Computed values

| Formula | Symmetry | Method | Remark | Result |
|---|---|---|---|---|
| Sc4Ag3LiS8 | R-3m | r2SCAN+rVV10 | - | volume of the unit cell (hexagonal axes) 904.3 Å³; number of atoms in the cell 48 |
| ordered Ge0.75Sn0.125Si0.125 | Pm | DFT (PBEsol) | - | unit-cell volume 190.8 Å³; number of atoms in the cell 8 |
| NbCoCl6 | R3 | r2SCAN+U+rVV10 | - | unit cell volume (hexagonal axes) 567.6 Å³; number of formula units Z 3 |
| V4Mg2CN | P-3m1 | DFT (r2SCAN) | - | cell volume (8 atoms) 103.9 Å³ |
| Al2NiTa | I4/mmm | DFT (PBEsol) | - | unit cell volume (8 atoms) 115.8 Å³; volume per atom 14.47 Å³ |
| TaTlCsSI5 | Imm2 | rMS-RPBEl | doubtful: it relaxed to a cell whose proportions differ from the given one's by over 8% | cell volume 977.9 Å³; number of formula units Z 2 |
| InAlHgS2Te2 | C2 | DFT (PBEsol) | - | cell volume V (Z = 2) 398.9 Å³ |
| Ga2CuIr2CoTi2 | P-4m2 | DFT (r2SCAN) | - | conventional cell volume 110.0 Å³; number of atoms in the cell 8 |
| AlB3P4 | Imm2 | DFT (LDA) | - | volume of the unit cell (16 atoms) 274.0 Å³ |
| Cd2MgTe3 | Cmc21 | DFT (r2SCAN) | - | unit cell volume 834.5 Å³; number of formula units Z 4 |
| LiNpSn2Br8 | P2/m | r2SCAN+U | - | unit-cell volume (12 atoms) 409.0 Å³ |
| RaNa2 | Fd-3m | DFT (r2SCAN) | - | unit-cell volume (Z = 8) 1196 Å³ |